Calculated properties

Al6 As1 P5 (P31m) was studied in r2SCAN+rVV10, where its cell volume equals 249.7 Å³ and its number of atoms in the cell equals 12.
O1 Sc2 Zr1 (P6₃/mmc) was studied in DFT-PBEsol, where its cell volume (8 atoms) equals 134.8 Å³.
Li2 Nb1 Se2 (P-4m2) was studied in rSCAN, where its cell volume (Z = 1) equals 102.4 Å³.
L12 PtCu₃ was studied in r2SCAN+D3(BJ)-ATM+SOC, where its cell volume equals 49.54 Å³, its number of atoms in the cell equals 4 and its volume per atom equals 12.39 Å³.
Within r2SCAN+rVV10, 2H delafossite YCuO₂ is found to have a cell volume of 121.4 Å³ and a number of atoms in the cell of 8.
Within hybrid DFT (HSE06), Ni5 O15 Sb4 (P2₁) is found to have a cell volume of 583.2 Å³, a number of formula units Z of 2 and a volume per atom of 12.15 Å³.
Within DFT (LDA), Al5 As10 Ga2 In3 (Pm) is found to have a cell volume of 474.1 Å³ and a number of formula units Z of 1.
Within HSE06+D3, Ba3 O4 Pb1 (Amm2) is found to have a cell volume of 323.9 Å³, a number of atoms in the cell of 16 and a volume per atom of 20.25 Å³.
Within DFT (r2SCAN), Al1 Cd1 F7 Sr1 (P2₁/c) is found to have a cell volume (Z = 4) of 492.4 Å³.
NiAs-type PtBi (P63/mmc) was studied in DFT-PBEsol, where its cell volume (Z = 2) equals 90.45 Å³ and its volume per atom equals 22.61 Å³.
Pb3 S1 Te2 (I4/mmm) was studied in MACE-MPA-0 (machine-learned potential), where its cell volume equals 393.5 Å³, its number of atoms in the cell equals 12 and its volume per atom equals 32.79 Å³.
Mn1 Ru1 Si4 (P4/mmm) was studied in MACE-MPA-0 (machine-learned potential), where its cell volume equals 82.12 Å³ and its number of atoms in the cell equals 6.
Ir1 Pr1 Sn2 (Immm) was studied in DFT (r2SCAN), where its cell volume equals 770.9 Å³ and its number of atoms in the cell equals 32.
Within GFN1-xTB (tight binding), Pd (Fm-3m) is found to have a cell volume of 63.21 Å³ and a number of atoms in the cell of 4.
Ge1 La2 Pd1 (Amm2) was studied in DFT (r2SCAN), where its cell volume equals 214.4 Å³ and its number of formula units Z equals 2.
PtCrO2 (R-3m) was studied in PET-OMat-S (machine-learned potential) (remark: not the ground state), where its cell volume (hexagonal axes, Z = 3) equals 141.0 Å³.
Within DFT-PBEsol, Ge1 Si5 Sn2 (Cm) is found to have a cell volume of 376.6 Å³, a number of atoms in the cell of 16 and a volume per atom of 23.54 Å³.
Within AM05, Au2 La1 Pd3 (P6/mmm) is found to have a cell volume (6 atoms) of 113.2 Å³.
Ge3 Sc5 (P6₃/mcm) was studied in DFT (r2SCAN), where its cell volume equals 322.9 Å³ and its number of formula units Z equals 2.
Hg3 S8 Sn2 Zn3 (P3m1) was studied in PET-OMAD-S (machine-learned potential), where its cell volume (16 atoms) equals 386.2 Å³.
Ge5S4Se (Immm) was studied in DFT (LDA), where its cell volume equals 380.4 Å³ and its number of formula units Z equals 2.
NbP4 (P4/mmm) was studied in MACE-MPA-0 (machine-learned potential), where its cell volume equals 82.68 Å³, its number of atoms in the cell equals 5 and its volume per atom equals 16.54 Å³.
Ag1 In1 Zr1 (P6₃/mmc) was studied in PET-MAD-S 1.6 (machine-learned potential), where its cell volume equals 121.7 Å³ and its number of formula units Z equals 2.
Ca4TlPb3 (R-3m) was studied in DFT (r2SCAN), where its cell volume (hexagonal axes, Z = 3) equals 714.2 Å³.